Calculated properties

## Er2OS2 (P21/c), at 600 K
r2SCAN meta-GGA results
a-axis lattice thermal conductivity of a single 100 nm grain: 1.4 W/(m K)
b-axis lattice thermal conductivity of a single 100 nm grain: 1.8 W/(m K)
intragrain lattice thermal conductivity along c for a grain size of 100 nm: 1.6 W/(m K)

## BiMgO(AsO4) (P-1), at 600 K
r2SCAN meta-GGA results
a-axis lattice thermal conductivity of a single 100 nm grain: 1.8 W/(m K)
b-axis lattice thermal conductivity of a single 100 nm grain: 1.9 W/(m K)
intragrain lattice thermal conductivity along c for a grain size of 100 nm: 1.9 W/(m K)

## Mn2Te3O8 (C2/c), at 300 K
r2SCAN+U results
a-axis lattice thermal conductivity of a single 100 nm grain: 1.7 W/(m K)
b-axis lattice thermal conductivity of a single 100 nm grain: 1.3 W/(m K)
intragrain lattice thermal conductivity along c for a grain size of 100 nm: 1.7 W/(m K)

## BiCoIrO6 (P42nm), at 300 K
r2SCAN+U results
a-axis lattice thermal conductivity of a single 100 nm grain: 6.4 W/(m K)
b-axis lattice thermal conductivity of a single 100 nm grain: 6.4 W/(m K)
intragrain lattice thermal conductivity along c for a grain size of 100 nm: 5.5 W/(m K)